Calculated properties

Pt8YLa3 (R3m) | DFT (r2SCAN) | C11: 261 GPa | C12: 117 GPa | C13: 107 GPa | C33: 270 GPa | C44: 62.5 GPa | C14: -13.0 GPa
Ga4IrCo3 (I4/mmm) | DFT (r2SCAN) | Ga-site Vzz: -1.56 ×10²¹ V/m² | Ga-site field-gradient asymmetry parameter: 0.52 | size of the Ga NMR quadrupolar coupling CQ: 6.46 MHz | highest Ga NQR frequency: 3.37 MHz